Simulation summary

Si2CGe (#160) / PET-OMAD-S (machine-learned potential) / unit cell volume (hexagonal axes): 180.3 Å³ / number of formula units Z: 3
kotoite-type Ni3(BO3)2 / RPBE / unit cell volume: 212.1 Å³ / number of formula units Z: 2
ordered Hg0.25Cd0.75Te (#160) / Stillinger-Weber (force field) / unit cell volume (hexagonal axes, 24 atoms): 813.9 Å³
BN (#187) / GFN1-xTB (tight binding) / unit cell volume (Z = 2): 37.04 Å³
AgZn2O(BO3) (P21/c) / DFT (r2SCAN) / unit cell volume (32 atoms): 441.3 Å³ / volume per atom: 13.79 Å³
Ti2AgC (P4/nmm) / DFT (r2SCAN) / unit cell volume: 111.8 Å³ / number of atoms in the cell: 8
RbNa2AgO2 (#58) / SevenNet-l3i5 (machine-learned potential) / unit cell volume: 240.3 Å³ / number of atoms in the cell: 12
Mg4STe3 (Cm) / hybrid DFT (HSE06) / unit cell volume (16 atoms): 489.6 Å³
RbCl2 (#139) / r2SCAN+D4 / unit cell volume: 412.3 Å³ / number of formula units Z: 4 / volume per atom: 34.36 Å³
haydeeite (Cu3Mg(OH)6Cl2) / LAK / unit cell volume (18 atoms): 200.0 Å³
LuMoO4 (#15) / DFT (r2SCAN) / unit cell volume (24 atoms): 283.0 Å³
Ga2S2Se (Imm2) / DFT (LDA) / unit cell volume: 212.8 Å³ / number of formula units Z: 2
SiSn (#186) / GFN1-xTB (tight binding) / unit cell volume: 219.9 Å³ / number of formula units Z: 4
Mg3ZrTa2Zn3Sn3 (#2) / hybrid DFT (HSE06) / unit cell volume (Z = 1): 223.0 Å³ / volume per atom: 18.58 Å³
Ti2PdSn (#123) / DFT (r2SCAN) / unit cell volume: 69.08 Å³ / number of atoms in the cell: 4 / volume per atom: 17.27 Å³
GaAl2As3 (Cc) / DFT (r2SCAN) / unit cell volume (Z = 4): 548.4 Å³ / volume per atom: 22.85 Å³
La2AlI3 (#164) / DFT-PBEsol / unit cell volume: 434.6 Å³ / number of atoms in the cell: 12
CaPt2AuB (#107) / DFT (r2SCAN) / unit cell volume (Z = 2): 162.5 Å³ / volume per atom: 16.25 Å³
AuCu3Sn4 (#12) / DFT-PBEsol / unit cell volume (16 atoms): 309.3 Å³ / volume per atom: 19.33 Å³
TaW2Ga (Ama2) / SevenNet-0 (machine-learned potential) / unit cell volume: 256.8 Å³ / number of formula units Z: 4 / volume per atom: 16.05 Å³
La3GaO6 (#36) / r2SCAN+rVV10 / unit cell volume (40 atoms): 626.0 Å³ / volume per atom: 15.65 Å³
Mg2Cd2Se3Te (Cm) / r2SCAN+SOC / unit cell volume (16 atoms): 372.9 Å³ / volume per atom: 23.31 Å³
orthorhombic Bi2SiO5 (#36) / DFT-PBEsol / unit cell volume: 443.0 Å³ / number of atoms in the cell: 32
BiAsS3 (#14) / r2SCAN+rVV10 / unit cell volume: 968.0 Å³ / number of formula units Z: 8